{"formula": "rhombohedral CsOsO3F3", "sg": "R3", "xc": "r2SCAN+rVV10, harmonic", "zero-point energy by r2SCAN [meV per atom]": 61.4, "vibrational entropy at 298 K by r2SCAN [J/(mol K)]": 230.4}